Formula & Space group & System & Functional & Remark & Result \\
\hline
silver osmium fluoride (Ag$_{6}$OsF$_{12}$) & R$\bar{3}$ & - & DFT-r2SCAN & - & field gradient's asymmetry (Ag) 0.79 \\
orthorhombic antiperovskite Ca$_{3}$AsN & - & interstitial hydrogen (H$_{\mathrm{i}}$) & DFT-HSE06 & - & transition level above valence band (+1/-1) 1.35 eV; transition level below conduction band (+1/-1) 0.35 eV \\
a-In$_{0.74}$Hf$_{0.21}$Sn$_{0.05}$O$_{1.63}$ & - & - & r²SCAN+rVV10 & a learned potential made the glass & harmonic heat capacity (100 K) 0.152 J/(g K); harmonic heat capacity (150 K) 0.219 J/(g K); harmonic heat capacity (200 K) 0.271 J/(g K); harmonic heat capacity (250 K) 0.308 J/(g K); harmonic heat capacity (300 K) 0.335 J/(g K); harmonic heat capacity (400 K) 0.368 J/(g K) \\
ordered Ba$_{0.5}$Sr$_{0.5}$MgO$_{4}$ & C2 & 2:2 superlattice & DFT-HSE06 & - & mean distance from Sr to its 8 nearest neighbours 2.534 Å; mean distance from Ba to its 8 nearest neighbours 2.653 Å \\